Simulation summary

- TiPtCo₂ in P2₁/m, #11: r2SCAN+rVV10 (remark: another spin order may be lower) magnetic moment 2.68 μB per formula unit